First-principles data

Compound  Symmetry  Method  Remark  Maximum zone-center phonon frequency (no LO-TO splitting) [1/cm]
Ag2BiInS4  Pmn21  r²SCAN+rVV10  without LO-TO splitting  354
C<sub>16</sub>H<sub>10</sub>ZnN<sub>4</sub>O<sub>2</sub>  P-1, #2  rVV10  without LO-TO splitting  3123